With r2SCAN meta-GGA, we obtain for tetragonal Sc2ZrZn (P4/mmm) a mean magnitude of the group velocity on the Fermi surface of 2.499 10⁵ m/s, a polarization-averaged intraband plasma energy of 3.306 eV, a basal-plane Drude plasma energy ħω_p of 3.638 eV, a Drude plasma frequency for light polarized along c of 2.513 eV, a ρλ perpendicular to the c-axis of 11.38 10⁻¹⁶ Ω m² and a product of resistivity and electron mean free path along the c direction of 23.23 10⁻¹⁶ Ω m². With HSE06 hybrid DFT, we obtain for tetragonal HfPd (P4/nmm) (remark: doubtful) a mean magnitude of the group velocity on the Fermi surface of 3.159 10⁵ m/s. Calculations on cubic MgScPtRh (F-43m) with r2SCAN meta-GGA yield a mean magnitude of the group velocity on the Fermi surface of 4.212 10⁵ m/s, a polarization-averaged intraband plasma energy of 4.723 eV and a direction-averaged resistivity scaling figure of merit (ρ_0λ) of 12.97 10⁻¹⁶ Ω m². Calculations on hexagonal ZrSe (P63/mmc) with HSE06 hybrid DFT (remark: doubtful) yield a mean magnitude of the group velocity on the Fermi surface of 5.357 10⁵ m/s.